Calculated properties

monoclinic Pt₂S₃Te in Pm, #6 | r²SCAN+D3(BJ) | unit cell volume 120.8 Å³ | number of atoms in the cell 6 | volume per atom 20.13 Å³